Computed values

Cr2TiO5 [Cmcm], at 300 K by r²SCAN+U => lattice thermal conductivity within one 100 nm grain (a) 15 W/(m K), lattice thermal conductivity within one 100 nm grain (b) 13 W/(m K), lattice thermal conductivity within one 100 nm grain (c) 15 W/(m K)
HfTa₃Ga₂ [Fmm2] by r2SCAN => energy of formation -0.36 eV/atom